Simulation summary

Formula	Space group	Case	Theory	Result
rock salt BaTe	-	(001) plane strained biaxially by +1.5%	r²SCAN	lowest optical phonon at the zone centre (negative if imaginary) 83.39 cm⁻¹; mean lattice thermal conductivity at 300 K 6.761 W/(m K); lattice thermal conductivity across the c axis at 300 K 6.172 W/(m K); lattice thermal conductivity along the c axis at 300 K 7.940 W/(m K); mean lattice thermal conductivity at 300 K with a single isotope of each element 6.973 W/(m K)
In2Al2N3As	Cmm2	at 3 GPa	r²SCAN	lowest optical phonon at the zone centre (negative if imaginary) 91.50 cm⁻¹
AlSiTe3	C2/m, monoclinic	(001) plane strained biaxially by +1.5%	DFT-LDA	lowest optical phonon at the zone centre (negative if imaginary) 63.67 cm⁻¹
SrLaPt2Ge6	Amm2, orthorhombic	-	GGA-PBEsol	lowest optical phonon at the zone centre (negative if imaginary) 71.88 cm⁻¹
α-BeCl2	Ibam	-	r2SCAN+D3(BJ)	lowest optical phonon at the zone centre (negative if imaginary) 78.67 cm⁻¹
In4Al2P3Sb3	P3m1, trigonal	under uniaxial strain of -1.6% in the [11-20] direction	MACE-MPA-0 (machine-learned potential)	lowest optical phonon at the zone centre (negative if imaginary) 25.43 cm⁻¹
Mg4PdSn	I422, tetragonal	lattice parameters set to Mg4PdAl values	GGA-PBEsol	lowest optical phonon at the zone centre (negative if imaginary) 84.60 cm⁻¹
ordered Hg0.5Zn0.5Se	Cm, monoclinic	at a pressure of 4 GPa	GGA-PBEsol	lowest optical phonon at the zone centre (negative if imaginary) 12.37 cm⁻¹